With r2SCAN+rVV10, we obtain for SrGa2Se4 in I422 a density of 4.88 g cm⁻³, an E_compound − E_competing phases of 20 meV atom⁻¹ and a cohesive energy of the solid of 3.90 eV per atom.
With HSEsol, we obtain for rubidium copper chloride (Rb2CuCl3) in Pnma a cell volume per atom of 27.8 Å³ per atom.
Calculations on GdCu2BSe4 in P3121 with r2SCAN+rVV10 yield a density of 6.43 g cm⁻³, an E_compound − E_competing phases of 77 meV atom⁻¹ and a cohesive energy of the solid of 4.45 eV per atom.
With PBEsol, we obtain for calcium ruthenium phosphide (CaRu2P2) in I4/mmm a cell volume per atom of 15.7 Å³ per atom.
With phonons alone in PBEsol, at 300 K, we obtain for Re3Ni intermetallic in P6_3/mmc an electron mean free path λ (300 K) of 14.5 nm.
Calculations on a neutral gallium antisite on the aluminum site (Ga_{Al}) (site 2 of 2) in ordered Ga0.6Al0.4P in Cm (30-atom supercell) with HSE06@PBE yield a computed max. energy gap near EF of 2.267 eV and a computed energy gap between occupied and unoccupied states of 2.267 eV.
Calculations on LiTlMg2Te3 in P3m1 with HSE06 with spin-orbit coupling yield a HSE06+SOC band gap of 1.83 eV, a VB-edge spin splitting Δv from HSE06 of 7 meV, a HSE06 Rashba coefficient αR at the VBM of 0.17 eV Å, a proportion of spin along one axis at the top of the valence band (HSE06 functional) of 50 %, an overall weight of one spin axis in the VB-edge spin texture with the HSE06 hybrid functional of 50 % and a HSE06 spin-splitting energy ΔE at the CBM of 439 meV.
With r2SCAN, we obtain for BaRhZn2 intermetallic in R-3m a computed band gap of 0.00 eV.
Calculations on osmium chloride (OsCl5) in C2/m with r2SCAN yield a cell volume per atom of 26.9 Å³ per atom.
With r2SCAN+U, we obtain for lithium chromium fluoride (LiCr2F6) in C2/c a cell volume per atom of 11.1 Å³ per atom.
Calculations on 15R-ZnS (at 6 GPa) with PBEsol yield a computed band gap of 2.40 eV. Measurements on ZnS (zincblende, F-43m) at ambient pressure find a band gap of 3.54 eV (300 K, direct).
Calculations on a neutral silicon antisite on the nickel site (Si_{Ni}) in L21 Ni2MnSi (32-atom supercell) with SCAN yield a DOS near EF (about ±0.4 eV) of 0.523 states/eV per atom, a spin polarisation near the Fermi level of -27.84 %, a total spin moment per cell of 32.16 Bohr magnetons and a maximum local spin moment of 3.637 Bohr magnetons.